[HSE06] BaAl2 (space group Fd-3m, cubic) (remark: doubtful: it includes the strain energy of another functional's geometry): formation enthalpy = -0.24 eV/atom